{"formula": "Pt2Ga2Te5", "sg": "P63/mmc", "xc": "r2SCAN+rVV10", "unit cell volume [Å³]": 480.8, "number of formula units Z": 2}